Computed values

We ran r2SCAN on Ag3PdF6 (P21/c) and found that its vibrational Helmholtz free energy at 50 K is 34 meV per atom, its vibrational Helmholtz free energy at 100 K is 29 meV per atom, its vibrational Helmholtz free energy at 200 K is 7 meV per atom, its vibrational Helmholtz free energy at 298 K is -24 meV per atom, its vibrational Helmholtz free energy at 600 K is -163 meV per atom and its vibrational Helmholtz free energy at 1000 K is -406 meV per atom. We ran r2SCAN on InGeNbO6 (P42nm) and found that its frequency ω of the strongest infrared-active mode is 378 cm^-1, its intensity of the strongest infrared line is 3235 km/mol, its total IR intensity is 11442 km/mol and its highest polar LO phonon frequency is 814 cm^-1.